Simulation summary

Within GGA-PBEsol, Co₅NiGa₆ (Cmmm, No. 65) (remark: other calculations of this phase find no net moment) is found to have a net moment of 1.70 μB/formula unit.
LuIr₂Be₂ (I4/mmm, No. 139) was studied in r²SCAN, where its magnetic moment equals 0.00 μB per formula unit.
Within GAM, InTi₂AlSb₄ (R3m, No. 160) (remark: another spin order may be lower) is found to have a net magnetic moment of 1.77 μB per formula unit.
Cu3B7O13I (F-43c) was studied in r2SCAN+U, where its total magnetic moment equals 0.00 μB per formula unit.